orthorhombic ordered VW2.5Mo0.5 (space group Pbam, #55); DFT-r2SCAN; lightness in the CIE L*a*b* color space: 79; CIELAB a* (+ red, − green): 2; CIE b*: 1; CIELAB chroma C*: 3
orthorhombic Ti3PdN (space group Cmcm, #63); DFT-r2SCAN; lightness in the CIE L*a*b* color space: 79; CIELAB a* (+ red, − green): 2; CIE b*: 7; CIELAB chroma C*: 7
LaPdGe (space group P-6m2); DFT-r2SCAN; lightness in the CIE L*a*b* color space: 70; CIELAB a* (+ red, − green): 3; CIE b*: -2; CIELAB chroma C*: 4
hexagonal Zr6Al2P (space group P-62m, #189); DFT-r2SCAN; lightness in the CIE L*a*b* color space: 76; CIELAB a* (+ red, − green): 5; CIE b*: 10; CIELAB chroma C*: 11
NbW8 (space group I4/mmm); DFT-r2SCAN; lightness in the CIE L*a*b* color space: 79; CIELAB a* (+ red, − green): 1; CIE b*: 4; CIELAB chroma C*: 4
cubic Ti3SnB (space group Pm-3m, #221); DFT-r2SCAN; lightness in the CIE L*a*b* color space: 74; CIELAB a* (+ red, − green): -1; CIE b*: -4; CIELAB chroma C*: 4
orthorhombic Y2Au4Zn3 (space group Cmce, #64); DFT-r2SCAN; lightness in the CIE L*a*b* color space: 84; CIELAB a* (+ red, − green): 2; CIE b*: 5; CIELAB chroma C*: 5
tetragonal Sr2SnAs2 (space group P4/mbm, #127); r2SCAN+rVV10; lightness in the CIE L*a*b* color space: 69; CIELAB a* (+ red, − green): -2; CIE b*: -3; CIELAB chroma C*: 4
monoclinic Ca3Zn2Bi4 (space group C2/m, #12); r2SCAN+rVV10; lightness in the CIE L*a*b* color space: 75; CIELAB a* (+ red, − green): -1; CIE b*: -3; CIELAB chroma C*: 3
trigonal La3ZnAl2 (space group P-3m1, #164); DFT-r2SCAN; lightness in the CIE L*a*b* color space: 82; CIELAB a* (+ red, − green): -1; CIE b*: -6; CIELAB chroma C*: 6
Hf2Zr3N4 (space group P-3m1); DFT-r2SCAN; lightness in the CIE L*a*b* color space: 78; CIELAB a* (+ red, − green): 2; CIE b*: 11; CIELAB chroma C*: 12
trigonal CaMgAu2Zn2 (space group P-3m1, #164); DFT-r2SCAN; lightness in the CIE L*a*b* color space: 85; CIELAB a* (+ red, − green): -6; CIE b*: 20; CIELAB chroma C*: 21
tetragonal La5P4S (space group I4/mmm, #139); r2SCAN+rVV10; lightness in the CIE L*a*b* color space: 62; CIELAB a* (+ red, − green): 1; CIE b*: 2; CIELAB chroma C*: 2
Ca2AuGa5 (space group Cmcm); DFT-r2SCAN; lightness in the CIE L*a*b* color space: 82; CIELAB a* (+ red, − green): 2; CIE b*: 0.00; CIELAB chroma C*: 2
orthorhombic CaY5In6 (space group Immm, #71); DFT-r2SCAN; lightness in the CIE L*a*b* color space: 82; CIELAB a* (+ red, − green): -1; CIE b*: -3; CIELAB chroma C*: 3
AgIn2 (space group Fm-3m); DFT-r2SCAN; lightness in the CIE L*a*b* color space: 94; CIELAB a* (+ red, − green): 0.00; CIE b*: -1; CIELAB chroma C*: 1